Pd4Ni (Immm, No. 71) / r2SCAN / density of states within about 0.2 eV of the Fermi level: 1.087 states/eV per atom / spin polarisation near the Fermi level: -66.15 % / largest spin moment on one atom: 1.155 μB
YAgAl4Ge2 (R-3m), (10-10) surface, 6.1 Å film / HSE06 / density of states within about 0.2 eV of the Fermi level: 0.324 states/eV per atom
Hf2CrRh (P4/mmm, No. 123), constrained to the Ti2CrRh lattice / mTASK / density of states within about 0.2 eV of the Fermi level: 0.649 states/eV per atom / mean Fermi velocity: 3.933 10⁵ m/s
CdAsP (C2, No. 5), pressure: 2 GPa / HSE06 / density of states within about 0.2 eV of the Fermi level: 0.241 states/eV per atom
RuIr7 (Fm-3m, No. 225) / PBEsol (remark: doubtful) / density of states within about 0.2 eV of the Fermi level: 0.953 states/eV per atom
(10-10)-oriented Li2NbF6 surface (P-31m, No. 162), 12.8 Å thick film / HSE06 / density of states within about 0.2 eV of the Fermi level: 0.560 states/eV per atom
Cu3Ti-type Cu3Sn, shear strain of +3% between the [010] and [100] directions / BEEF-vdW / density of states within about 0.2 eV of the Fermi level: 0.273 states/eV per atom / energy relative to the unstrained cell: 2.166 meV/atom / shear stress: 1.512 GPa
SnSi8C (R3m, No. 160), -1.6% [11-20] uniaxial strain / HSEsol / density of states within about 0.2 eV of the Fermi level: 0.097 states/eV per atom / energy relative to the unstrained cell: 1.495 meV/atom / uniaxial stress, positive in tension: -1.960 GPa
(11-20)-oriented Zr4GeC2As surface (P-6m2, No. 187), 8.4 Å thick film / HSE06 / density of states within about 0.2 eV of the Fermi level: 0.277 states/eV per atom
ZrSn2Te6 (P-3m1, No. 164) / rev-vdW-DF2 (remark: doubtful: two programs disagree under rev-vdW-DF2) / density of states within about 0.2 eV of the Fermi level: 0.534 states/eV per atom
La2In2Ge (Cmcm, No. 63) / PBEsol / density of states within about 0.2 eV of the Fermi level: 0.617 states/eV per atom
Sc3Ir2Ag (P4/mmm, No. 123) / LDA (remark: doubtful) / density of states within about 0.2 eV of the Fermi level: 0.454 states/eV per atom
VRu2Zn (P4/mmm, No. 123) / r2SCAN / density of states within about 0.2 eV of the Fermi level: 0.643 states/eV per atom / mean Fermi velocity: 3.699 10⁵ m/s / Drude plasma energy (mean over directions): 4.833 eV / Drude plasma energy (in the basal plane): 5.449 eV / Drude plasma energy (along c): 3.271 eV / resistivity times mean free path, ρλ (mean over directions): 9.803 10⁻¹⁶ Ω m²
In3GaN3Sb (R3m) / r2SCAN-L / density of states within about 0.2 eV of the Fermi level: 0.149 states/eV per atom
Zr2HfN (P63/mmc) / r2SCAN / density of states within about 0.2 eV of the Fermi level: 0.846 states/eV per atom
Cu4MgSn (C2/m, No. 12), constrained to the Cu4ZnSn lattice / r2SCAN / density of states within about 0.2 eV of the Fermi level: 0.233 states/eV per atom
TiWAl6 (C2/m, No. 12), -0.5% [100] uniaxial strain / WC / density of states within about 0.2 eV of the Fermi level: 0.237 states/eV per atom
BaLuIn2 (P4/mmm, No. 123) / AM05 / density of states within about 0.2 eV of the Fermi level: 0.716 states/eV per atom / mean Fermi velocity: 4.551 10⁵ m/s
(10-11)-oriented Co2NiCu2 surface (R-3m, No. 166), 8.5 Å thick film / vdW-DF2 / density of states within about 0.2 eV of the Fermi level: 1.035 states/eV per atom / spin polarisation near the Fermi level: -69.93 % / largest spin moment on one atom: 1.863 μB
Co2AgCuAl6 (P3m1, No. 156) / r2SCAN-L / density of states within about 0.2 eV of the Fermi level: 0.360 states/eV per atom
(001)-oriented ScIrAl2 surface (Cmcm, No. 63), 14.0 Å thick film / r2SCAN / density of states within about 0.2 eV of the Fermi level: 0.510 states/eV per atom
LaCoGe (P4/nmm), -0.75% biaxial strain in the (001) plane / mBEEF / density of states within about 0.2 eV of the Fermi level: 0.556 states/eV per atom / spin polarisation near the Fermi level: 5.42 % / largest spin moment on one atom: 0.646 μB
Ba2Sb (Fm-3m, No. 225), constrained to the Ba2As lattice / r2SCAN / density of states within about 0.2 eV of the Fermi level: 0.640 states/eV per atom / mean Fermi velocity: 3.824 10⁵ m/s
VRh (Cmmm, No. 65), biaxially strained by +4.5% in the (100) plane / HISS / density of states within about 0.2 eV of the Fermi level: 0.329 states/eV per atom / mean Fermi velocity: 2.614 10⁵ m/s / energy relative to the unstrained cell: 80.08 meV/atom / mean in-plane stress, positive in tension: 19.88 GPa
(110)-oriented MoRh4 surface (I4/m, No. 87), 12.8 Å thick film / HSE06 / density of states within about 0.2 eV of the Fermi level: 0.781 states/eV per atom
ScTiAl4 (F-43m, No. 216) / r2SCAN / density of states within about 0.2 eV of the Fermi level: 0.452 states/eV per atom
Lu5Se4P (I4/mmm) / PBEsol / density of states within about 0.2 eV of the Fermi level: 0.366 states/eV per atom
AgSnBi2Te4 (P2/m, No. 10) / r2SCAN / density of states within about 0.2 eV of the Fermi level: 0.605 states/eV per atom
Ta3MoGeP3 (Amm2, No. 38) / r2SCAN+D3(BJ)-ATM / density of states within about 0.2 eV of the Fermi level: 0.231 states/eV per atom
ordered Cu2Te0.5Se2.5 (I4/m, No. 87) / PBEsol / density of states within about 0.2 eV of the Fermi level: 0.481 states/eV per atom / shear modulus (Hill average): 35.80 GPa / Young's modulus (Hill average): 95.14 GPa / elastic constant C11: 161.9 GPa / elastic constant C12: 65.85 GPa / elastic constant C13: 54.11 GPa
PdCo2Pt5Ni2 (P2/m, No. 10) / vdW-DF2 / density of states within about 0.2 eV of the Fermi level: 1.212 states/eV per atom / spin polarisation near the Fermi level: -44.85 % / largest spin moment on one atom: 1.814 μB
Pd6Se (R-3m), +1% uniaxial strain along [1-100] / PBEsol (remark: doubtful: the average over energy may be far from the value at the Fermi level itself, and can even change the other way) / density of states within about 0.2 eV of the Fermi level: 0.790 states/eV per atom